DFT results

Within r²SCAN, perovskite CaPdH3 [Pm-3m] is found to have an energy above the convex hull of 0.0 meV per atom, a cohesive energy of 3.21 eV/atom, a Fermi-level density of states of 0.12 per eV per atom, a bare Sommerfeld coefficient of 1.45 mJ/(mol K²) and a crystal density of 4.90 g/cm^3. Mg4Ir7As6 [Im-3m] was studied in r²SCAN, where its vibrational entropy at 50 K equals 63 J/(mol K), its vibrational entropy at 100 K equals 197 J/(mol K), its vibrational entropy at 200 K equals 423 J/(mol K), its vibrational entropy at 298 K equals 578 J/(mol K), its vibrational entropy at 600 K equals 864 J/(mol K) and its vibrational entropy at 1000 K equals 1080 J/(mol K). Hf2VZn(110) [P4/mmm] (11.6 Å thick film) was studied in PBEsol+DMFT, where its electronic specific heat coefficient equals 16.620 mJ/(mol K²). Within r²SCAN, ScIrGa [Pnma] is found to have an energy above the convex hull of 9 meV per atom, a cohesive energy of 5.60 eV/atom, a Fermi-level density of states of 0.50 per eV per atom, a bare Sommerfeld coefficient of 3.57 mJ/(mol K²), a crystal density of 10.02 g/cm^3 and a formation energy E_f calculated with spin–orbit coupling (SOC) of -0.924 eV/atom.